## Li3LaI6 (space group #12), wavelength: 193
HSE06 with independent particles, at long wavelengths results
HSE06 independent-particle refractive index in the long-wavelength limit: 2.02
HSE06 independent-particle birefringence in the long-wavelength limit: 0.024